First-principles data

Formula & Symmetry & Theory & Result & measured \\
\hline
Au$_2$MgBa & Pnma, #62 & r²SCAN & formation energy relative to the convex hull 0.0 meV atom⁻¹; cohesive energy 3.38 eV per atom; density of states at the Fermi level 0.50 per eV per atom; bare electronic specific heat coefficient γ 4.72 mJ/(mol K²); density ρ 8.68 g/cm^3; E$_{form}$ (SOC) -0.728 eV per atom & - \\
Mn$_4$MgS$_6$ & P$\bar{1}$, #2 & r²SCAN & formation energy relative to the convex hull 71 meV atom⁻¹; cohesive energy 4.00 eV per atom; density of states at the Fermi level 0.12 per eV per atom; bare electronic specific heat coefficient γ 3.1 mJ/(mol K²); density ρ 3.67 g/cm^3 & - \\
AlLa$_5$S$_4$ & I4/m, #87 & r²SCAN+rVV10 & formation energy relative to the convex hull 71 meV atom⁻¹; cohesive energy 5.72 eV per atom; density of states at the Fermi level 0.39 per eV per atom; bare electronic specific heat coefficient γ 9.3 mJ/(mol K²); density ρ 5.28 g/cm^3 & - \\
IrLa$_4$Te$_3$ & Cmmm, #65 & r²SCAN+rVV10 & formation energy relative to the convex hull 35 meV atom⁻¹; cohesive energy 5.56 eV per atom; density of states at the Fermi level 0.78 per eV per atom; bare electronic specific heat coefficient γ 14.72 mJ/(mol K²); density ρ 7.23 g/cm^3; E$_{form}$ (SOC) -1.551 eV per atom & - \\
In$_2$Ag$_2$PdNiZr$_2$ & P$\bar{4}$m2, #115 & r²SCAN & formation energy relative to the convex hull 77 meV atom⁻¹; cohesive energy 4.20 eV per atom; density of states at the Fermi level 0.38 per eV per atom; bare electronic specific heat coefficient γ 7.20 mJ/(mol K²); density ρ 9.19 g/cm^3 & - \\
ZnNi$_2$Tb$_2$ & Immm, #71 & r²SCAN & formation energy relative to the convex hull 0.0 meV atom⁻¹; density of states at the Fermi level 0.57 per eV per atom; bare electronic specific heat coefficient γ 6.75 mJ/(mol K²); density ρ 9.16 g/cm^3 & - \\
AlRu$_3$Sc$_2$ & P6$_3$/mmc, #194 & r²SCAN & formation energy relative to the convex hull 77 meV atom⁻¹; cohesive energy 5.62 eV per atom; density of states at the Fermi level 0.65 per eV per atom; bare electronic specific heat coefficient γ 9.24 mJ/(mol K²); density ρ 7.10 g/cm^3 & - \\
Sr3RhPd & P21/c & r²SCAN & formation energy relative to the convex hull 45 meV atom⁻¹; cohesive energy 3.32 eV per atom; density of states at the Fermi level 0.46 per eV per atom; bare electronic specific heat coefficient γ 5.45 mJ/(mol K²); density ρ 5.01 g/cm^3 & - \\
Ga$_2$Pd$_4$MgY & P4/mmm, #123 & r²SCAN & formation energy relative to the convex hull 84 meV atom⁻¹; cohesive energy 4.22 eV per atom; density of states at the Fermi level 0.46 per eV per atom; bare electronic specific heat coefficient γ 8.64 mJ/(mol K²); density ρ 8.58 g/cm^3 & - \\
ZnSr$_3$Ba & C2/m, #12 & r²SCAN & formation energy relative to the convex hull 46 meV atom⁻¹; cohesive energy 1.82 eV per atom; density of states at the Fermi level 0.72 per eV per atom; bare electronic specific heat coefficient γ 8.50 mJ/(mol K²); density ρ 3.10 g/cm^3 & - \\
Al$_2$In$_4$Sr$_3$ & C2/m, #12 & r²SCAN & formation energy relative to the convex hull 43 meV atom⁻¹; cohesive energy 2.93 eV per atom; density of states at the Fermi level 0.34 per eV per atom; bare electronic specific heat coefficient γ 7.11 mJ/(mol K²); density ρ 4.91 g/cm^3 & - \\
Zn$_2$Pt$_9$Ni & P4/mmm, #123 & r²SCAN & formation energy relative to the convex hull 2 meV atom⁻¹; cohesive energy 5.17 eV per atom; density of states at the Fermi level 0.87 per eV per atom; bare electronic specific heat coefficient γ 24.7 mJ/(mol K²); density ρ 18.43 g/cm^3; E$_{form}$ (SOC) -0.258 eV per atom & - \\
Mo$_6$Ti & R$\bar{3}$m, #166 & r²SCAN & formation energy relative to the convex hull 2 meV atom⁻¹; cohesive energy 5.60 eV per atom; density of states at the Fermi level 0.46 per eV per atom; bare electronic specific heat coefficient γ 7.56 mJ/(mol K²); density ρ 9.48 g/cm^3 & - \\
Bi$_2$La$_3$S & P$\bar{3}$m1, #164 & r²SCAN+rVV10 & formation energy relative to the convex hull 55 meV atom⁻¹; cohesive energy 5.11 eV per atom; density of states at the Fermi level 0.38 per eV per atom; bare electronic specific heat coefficient γ 5.34 mJ/(mol K²); density ρ 7.41 g/cm^3; E$_{form}$ (SOC) -1.629 eV per atom & - \\
LiMoFeAl & F-43m & r²SCAN & formation energy relative to the convex hull 148 meV atom⁻¹; cohesive energy 3.91 eV per atom; density of states at the Fermi level 0.04 per eV per atom; bare electronic specific heat coefficient γ 0.44 mJ/(mol K²); density ρ 6.29 g/cm^3 & - \\
Ir$_4$TaCa$_2$Ge$_3$ & P$\bar{4}$m2, #115 & r²SCAN & formation energy relative to the convex hull 41 meV atom⁻¹; cohesive energy 5.93 eV per atom; density of states at the Fermi level 0.58 per eV per atom; bare electronic specific heat coefficient γ 13.7 mJ/(mol K²); density ρ 11.27 g/cm^3; E$_{form}$ (SOC) -0.692 eV per atom & - \\
Zn$_5$Cu$_2$La & Immm, #71 & r²SCAN & formation energy relative to the convex hull 69 meV atom⁻¹; cohesive energy 2.62 eV per atom; density of states at the Fermi level 0.46 per eV per atom; bare electronic specific heat coefficient γ 8.64 mJ/(mol K²); density ρ 7.32 g/cm^3 & - \\
Ce$_4$N$_2$Te$_3$ & C2/m, #12 & r²SCAN+rVV10 & formation energy relative to the convex hull 21 meV atom⁻¹; cohesive energy 5.63 eV per atom; density of states at the Fermi level 0.66 per eV per atom; bare electronic specific heat coefficient γ 14.04 mJ/(mol K²); density ρ 6.60 g/cm^3; E$_{form}$ (SOC) -1.795 eV per atom & - \\
Y$_4$P$_3$Se & I4/mmm, #139 & r²SCAN & formation energy relative to the convex hull 9 meV atom⁻¹; cohesive energy 5.62 eV per atom; density of states at the Fermi level 0.20 per eV per atom; bare electronic specific heat coefficient γ 3.84 mJ/(mol K²); density ρ 4.74 g/cm^3 & - \\
RhMn$_4$Nb & F$\bar{4}$3m, #216 & r²SCAN & formation energy relative to the convex hull 194 meV atom⁻¹; cohesive energy 4.17 eV per atom; density of states at the Fermi level 0.58 per eV per atom; bare electronic specific heat coefficient γ 8.22 mJ/(mol K²); density ρ 8.20 g/cm^3 & - \\
CsPdTe & C2/m & r²SCAN+rVV10 & formation energy relative to the convex hull 16 meV atom⁻¹; cohesive energy 3.38 eV per atom; density of states at the Fermi level 0.32 per eV per atom; bare electronic specific heat coefficient γ 2.25 mJ/(mol K²); density ρ 5.77 g/cm^3; E$_{form}$ (SOC) -0.800 eV per atom & - \\
Co4PdSe8 & F-43m & r²SCAN & formation energy relative to the convex hull 32 meV atom⁻¹; cohesive energy 3.64 eV per atom; density of states at the Fermi level 0.39 per eV per atom; bare electronic specific heat coefficient γ 12.0 mJ/(mol K²); density ρ 6.52 g/cm^3 & - \\
palladium monosilicide (PdSi) & P4/nmm, #129 & r²SCAN & formation energy relative to the convex hull 60 meV atom⁻¹; cohesive energy 4.84 eV per atom; density of states at the Fermi level 0.23 per eV per atom; bare electronic specific heat coefficient γ 1.08 mJ/(mol K²); density ρ 7.86 g/cm^3 & PdSi (Pnma): density = 7.69 g/cm³ \\
Rh$_5$B$_4$ & P6$_3$/mmc, #194 & r²SCAN & formation energy relative to the convex hull 0.0 meV atom⁻¹; cohesive energy 6.19 eV per atom; density of states at the Fermi level 0.43 per eV per atom; bare electronic specific heat coefficient γ 9.09 mJ/(mol K²); density ρ 9.57 g/cm^3 & density = 9.6 g/cm³ (hexagonal, theoretical density) \\
La$_4$CTe & C2/c, #15 & r²SCAN & formation energy relative to the convex hull 66 meV atom⁻¹; cohesive energy 4.93 eV per atom; density of states at the Fermi level 0.71 per eV per atom; bare electronic specific heat coefficient γ 9.96 mJ/(mol K²); density ρ 6.17 g/cm^3; E$_{form}$ (SOC) -0.655 eV per atom & - \\
CuPd$_6$Co & P4/mmm, #123 & r²SCAN & formation energy relative to the convex hull 24 meV atom⁻¹; cohesive energy 4.18 eV per atom; density of states at the Fermi level 1.06 per eV per atom; bare electronic specific heat coefficient γ 20.00 mJ/(mol K²); density ρ 11.13 g/cm^3 & - \\
Ti4CoNi & P4/mcc & r²SCAN & formation energy relative to the convex hull 66 meV atom⁻¹; cohesive energy 4.90 eV per atom; density of states at the Fermi level 1.15 per eV per atom; bare electronic specific heat coefficient γ 16.32 mJ/(mol K²); density ρ 5.82 g/cm^3 & - \\
La2Cu3In & Fmmm & r²SCAN & formation energy relative to the convex hull 87 meV atom⁻¹; cohesive energy 3.90 eV per atom; density of states at the Fermi level 0.91 per eV per atom; bare electronic specific heat coefficient γ 12.84 mJ/(mol K²); density ρ 6.95 g/cm^3 & - \\
PtIr$_7$Rh$_2$ & P$\bar{1}$, #2 & r²SCAN & formation energy relative to the convex hull 29 meV atom⁻¹; cohesive energy 6.64 eV per atom; density of states at the Fermi level 1.03 per eV per atom; bare electronic specific heat coefficient γ 24.3 mJ/(mol K²); density ρ 20.42 g/cm^3; E$_{form}$ (SOC) 0.000 eV per atom & - \\
Ru$_2$LaCP & Cmcm, #63 & r²SCAN & formation energy relative to the convex hull 16 meV atom⁻¹; cohesive energy 6.22 eV per atom; density of states at the Fermi level 0.33 per eV per atom; bare electronic specific heat coefficient γ 3.85 mJ/(mol K²); density ρ 8.16 g/cm^3 & - \\
Au$_2$CuSr & R$\bar{3}$m, #166 & r²SCAN & formation energy relative to the convex hull 98 meV atom⁻¹; cohesive energy 3.63 eV per atom; density of states at the Fermi level 0.25 per eV per atom; bare electronic specific heat coefficient γ 2.36 mJ/(mol K²); density ρ 9.99 g/cm^3; E$_{form}$ (SOC) -0.498 eV per atom & - \\
IrNiScSi$_2$ & I$\bar{4}$m2, #119 & r²SCAN & formation energy relative to the convex hull 33 meV atom⁻¹; cohesive energy 5.94 eV per atom; density of states at the Fermi level 0.45 per eV per atom; bare electronic specific heat coefficient γ 5.25 mJ/(mol K²); density ρ 7.96 g/cm^3; E$_{form}$ (SOC) -0.902 eV per atom & - \\